Computed values

Formula; Space group; Theory; ω_upper/ω_lower of the lowest phonon gap (MLIP, 1 if none); ZPE (MLIP) [meV per atom]; MLIP vibrational entropy S_vib at 298 K [J/(mol K)]
YW4B; Pmmn; PET-MAD, harmonic, on a structure that the potential relaxed and DFT didn't; 1.82; 40.2; 183.6